Q: What does r²SCAN+rVV10 give for the (10-14) surface of PbSnTe2 (R-3m) (ending in PbSnTe2 over PbSnTe2)?
A: The tensile surface stress averaged over directions is 0.0 N/m.

Task: estimate the DFT-r2SCAN result for the (0001) surface of DyPtP (P-6m2) (ending in half a plane of Dy over PtP).
Answer: tensile surface stress averaged over directions -0.7 N/m

Q: What does r²SCAN+rVV10 give for a (11-1) slab of monoclinic C8H10K2N2Zn (C2/c, no. 15) (H termination above a half layer of H, H and C)?
A: The tensile surface stress averaged over directions is 0.0 N/m.

Task: estimate the DFT-r2SCAN result for the (11-20) surface of 10H-ZnS (P63mc) (ending in ZnS over ZnS).
Answer: tensile surface stress averaged over directions 0.1 N/m

Task: estimate the DFT-r2SCAN result for a (120) slab of tetragonal Ta4Rh5Sb5 (I-4, no. 82) (Ta4Rh5Sb5 termination above Ta4Rh5Sb5).
Answer: tensile surface stress averaged over directions 2.0 N/m

Task: estimate the r²SCAN+rVV10 result for a (10-11) slab of hexagonal La3MgBi5 (P63/mcm, no. 193) (a half layer of LaBi termination above Bi).
Answer: tensile surface stress averaged over directions 0.7 N/m

Task: estimate the r²SCAN+rVV10 result for a (10-12) slab of CaAl2Si2-type BaCd2As2 (a half layer of Ba termination above Cd).
Answer: tensile surface stress averaged over directions 0.1 N/m

Task: estimate the DFT-r2SCAN result for the (10-1) surface of Sc6As5Te (C2/m) (ending in Sc over Sc4As5Te).
Answer: tensile surface stress averaged over directions 1.7 N/m